Calculated properties

| compound | symmetry | method | remark | result |
|---|---|---|---|---|
| trigonal TiCuAl | P3m1, no. 156 | EAM (force field) | - | cell volume 47.20 Å³; number of atoms in the cell 3; volume per atom 15.73 Å³ |
| Ba3Dy2O6 | I4/mmm | r2SCAN | - | unit cell volume (22 atoms) 410.3 Å³ |
| hexagonal tellurium (Te) | P6_3mc, no. 186 | r2SCAN+rVV10 | - | unit cell volume 201.5 Å³; number of atoms in the cell 6 |
| Na2In2RhO6 | C2/m | r2SCAN | - | unit cell volume (22 atoms) 286.0 Å³ |
| As2OS2 | P1 | HSE06+D3 | - | unit cell volume (Z = 2) 217.9 Å³; volume per atom 21.79 Å³ |
| tungstenite (tungsten disulphide) | P6_3/mmc, no. 194 | r2SCAN+rVV10 | - | volume of the unit cell (Z = 2) 108.7 Å³; volume per atom 18.12 Å³ |
| cubic potassium fluoride (KF) | Fm-3m, no. 225 | PET-OMAD-S (machine-learned potential) | - | volume of the conventional unit cell 149.7 Å³; number of formula units Z 4; volume per atom 18.71 Å³ |
| monoclinic HfTiSSe3 | C2/m, no. 12 | rVV10 | - | cell volume 562.9 Å³; number of formula units Z 4; volume per atom 23.45 Å³ |
| monoclinic KSc3Ta2W2O16 | P2/c, no. 13 | r2SCAN | - | cell volume 596.6 Å³; number of formula units Z 2 |
| AlCl3 | C2/m | PBE | - | conventional cell volume (Z = 4) 429.0 Å³ |
| orthorhombic NpSn2S4 | Cmmm, no. 65 | r2SCAN+rVV10 | - | conventional cell volume 379.5 Å³; number of formula units Z 2 |
| orthorhombic KScBr4 | Cmmm, no. 65 | PBE | - | volume of the unit cell (Z = 2) 444.1 Å³ |
| tetragonal MnFe3Se4 | P-42m, no. 111 | HSE06 | doubtful | unit-cell volume (8 atoms) 199.5 Å³ |
| tetragonal K2ZnSiTe4 | I-42m, no. 121 | PBEsol | - | unit cell volume (16 atoms) 487.6 Å³; volume per atom 30.48 Å³ |
| hexagonal Ta6CN5 | P-6m2, no. 187 | r2SCAN+SOC | - | unit cell volume 130.3 Å³; number of atoms in the cell 12; volume per atom 10.86 Å³ |
| trigonal AlBPSb | P3m1, no. 156 | PET-OMAD-S (machine-learned potential) | - | cell volume (Z = 1) 76.77 Å³; volume per atom 19.19 Å³ |